Computed values

vdW-DF2 gives La2Y4Li5Ag (I4/mmm) a mean density of states in a window of roughly ±0.4 eV centred on EF of 1.229 states/eV per atom.
r2SCAN+U predicts that Ca5MnO6 (C2/m) has a CBM effective mass of 0.69 mₑ.
r2SCAN+rVV10 predicts that Ag8GeTe6 (P1) has an energy above the convex hull of 14 meV/atom, a cohesive energy Ec of 3.02 eV/atom, a D_calc of 7.37 g/cm^3 and a ΔHf (incl. SOC) of -0.055 eV/atom. Experiment gives Ag8GeTe6 (F-43m) a density of 7.22 g/cm³ (298 K, directly measured, not X-ray). Experiment gives Ag8GeTe6 (γ, F-43m) a formation enthalpy of -221 kJ/mol (298 K, EMF).
r2SCAN + SOC gives p-type carriers in LiNbO3-type zinc metastannate (R3c) a Seebeck coefficient α for a doping density of 1e+18/cm³ at 900 K of 869 μV/K, a Seebeck coefficient α for a doping density of 1e+19/cm³ at 900 K of 671 μV/K, a Seebeck coefficient α for a doping density of 1e+20/cm³ at 900 K of 472 μV/K and a Seebeck coefficient α for a doping density of 1e+21/cm³ at 900 K of 275 μV/K.
r2SCAN meta-GGA gives CaZr2Ir3 (P4/mmm) a Zr 4d PDOS per atom integrated over occupied states of 3.0, an occupied Zr 4d band center relative to the Fermi level of -3.62 eV, an Ir 5d PDOS per atom integrated over occupied states of 8.1 and an occupied Ir 5d band center relative to the Fermi level of -3.08 eV.
r2SCAN meta-GGA predicts that praseodymium indate (Pnma) has a CBM effective mass of 0.42 mₑ.
HSE06 hybrid DFT gives the (0001) surface of lanthanum(III) selenide (R-3c) (d_slab = 6.5 Å) an avg. NN distance rNN of 2.825 Å, a slab thickness d between the centres of the outermost atoms of 4.569 Å and a minimum interatomic distance of 2.781 Å.
DFT (PBEsol) predicts that Ti3InN (Cmmm) has an atomic volume of 14.9 Å^3/atom.